Computed values

Compound; Functional; Remark; Separation work [J m-2]
hexagonal C(0001)/triclinic In₄Sn₃O₁₂(001); r2SCAN+rVV10; this method failed a lab check: work of separation; 0.36